Computed values

1. cubic antiperovskite Ca3NP: r2SCAN+rVV10 total magnetic moment per atom 0.0 Bohr magnetons per atom
2. F4GeSn (P2_1): optB86b-vdW enthalpy of formation -2.3 eV atom⁻¹
3. monoclinic GeP (C2/m): DFT (r2SCAN) enthalpy of formation 0.0 eV atom⁻¹; vs observed: formation enthalpy = -21 kJ/mol (298.15 K)
4. Cu3Ga8Mo2 (I-43d): DFT (r2SCAN) theoretical density 7.41 g/cm³, formation energy ΔEcp relative to the most competing phases -34 meV per atom, cohesive energy per atom 3.71 eV atom⁻¹, total DOS at the Fermi energy 0.27 per eV per atom
5. ZnO (P42/mnm), -1% uniaxial strain along [001]: DFT (PBE) (remark: doubtful) total (electronic + ionic) dielectric constant 10; vs observed: unstrained ZnO (P63mc): static permittivity = 9 (300 K, bulk material)
6. Ca2LiN2Ni (Pmmm): DFT (r2SCAN) atomic volume 15 Å³ per atom
7. AlGaN4Sc2 (R3m): TPSS calculated smallest direct gap 1.493 eV
8. Bi2I3InO3 (Pmmn): r2SCAN+rVV10 total magnetic moment per atom 0.0 Bohr magnetons per atom
9. CuGeMn2 (P4/mmm): DFT (r2SCAN) highest magnetic moment on any atom 3.75 μ_B, saturation magnetic polarisation Js 0.00 T, abs((N_↑ − N_↓)/(N_↑ + N_↓)) at EF 0.0 %, energy of the lowest non-ferromagnetic order relative to the ferromagnetic state -52.8 meV per magnetic atom
10. Sr4BiSbO (I4mm): hybrid DFT (HSE06) calculated band gap 1.6 eV
11. wurtzite AlN, [1-100] axis strained uniaxially by +1.2%: DFT (PBEsol) polycrystalline longitudinal sound velocity 10.48 km/s, speed of sound (shear waves, polycrystal) 6.061 km/s, θD from elastic constants 913.6 K; vs observed: unstrained AlN (P63mc): longitudinal speed of sound = 10.4 km/s, transverse speed of sound = 6.27 km/s (ceramic, hot pressed, 1% porosity), Debye temperature = 1150 K (298 K)
12. F6NiPt (R-3): r2SCAN+U enthalpy of formation -1.9 eV atom⁻¹